First-principles data

At the r²SCAN+rVV10 shifted to the HSE06 gap level, InAlS2 (C2/m) shows a refractive index at long wavelengths of 2.54, an electronic permittivity of 6.47, a refractive index at 589 nm of 2.87, a birefringence at long wavelengths of 0.329, a birefringence at 589 nm of 0.669 and an onset of direct absorption at 1 per μm of 2.19 eV.